Computed values

Q: What does r2SCAN+U give for the (11-20) facet of rhombohedral SrYMnFeO6 [R3]?
A: The E_surf is 1.3 J m⁻².

Q: What does r2SCAN+rVV10 give for the (011) facet of orthorhombic CsTmCdTe3 [Cmcm] (terminated by Cd over Te)?
A: The E_surf is 0.4 J m⁻².

Q: What does DFT (r2SCAN) give for the (20-21) surface of Ti3SiC2 [P63/mmc]?
A: The E_surf is 2.2 J m⁻².

Q: What does DFT (r2SCAN) give for the (10-11) facet of hexagonal ZrMn6Ge6 [P6/mmm] (terminated by 2 Ge over 3 Mn)?
A: The E_surf is 1.4 J m⁻².

Task: estimate the DFT (r2SCAN) result for the (210) facet of cubic Ca2NF [Fd-3m] (terminated by Ca over Ca2N2F2).
Answer: E_surf 1.1 J m⁻²

Q: What does DFT (r2SCAN) give for the (010) surface of BaCaAg [P21/c] (ending in Ag over Ba)?
A: The E_surf is 0.5 J m⁻².

Task: estimate the DFT (r2SCAN) result for the (100) facet of orthorhombic Pd5Al6 [Immm].
Answer: E_surf 1.4 J m⁻²

Task: estimate the DFT (r2SCAN) result for the (101) facet of triclinic K2H7P3O9 [P-1] (terminated by HO (out of HO3) over a half layer of H, PO, H, 2 O, a half layer of H, 2 O (out of HO3) and K).
Answer: E_surf 0.2 J m⁻²

Task: estimate the DFT (r2SCAN) result for the (110) surface of Sr2Os2O7 [Fd-3m].
Answer: E_surf 1.1 J m⁻²

Q: What does DFT (r2SCAN) give for the (0001) facet of shandite Co3Sn2S2 (terminated by a half layer of Sn over S)?
A: The E_surf is 0.6 J m⁻².

Task: estimate the DFT (r2SCAN) result for the (112) surface of TaGa2Al [I-4m2].
Answer: E_surf 1.5 J m⁻²

Q: What does DFT (r2SCAN) give for the (11-23) facet of rhombohedral Ti3N [R-3c] (terminated by a half layer of N over 2 Ti)?
A: The E_surf is 2.2 J m⁻².

Q: What does DFT (r2SCAN) give for the (100) facet of tetragonal Mg3Nb15Sn2 [P-4m2]?
A: The E_surf is 2.0 J m⁻².

Task: estimate the DFT (r2SCAN) result for the (10-11) surface of BaTi4(PO4)6 [R-3] (ending in O over O, PO2 and Ti).
Answer: E_surf 1.3 J m⁻²

Task: estimate the r2SCAN+U+rVV10 result for the (10-14) facet of rhombohedral Sr2Fe3Sb(PO4)6 [R3].
Answer: E_surf 0.9 J m⁻²

Task: estimate the DFT (r2SCAN) result for the (100) facet of orthorhombic Ru3Rh [Amm2].
Answer: E_surf 2.7 J m⁻²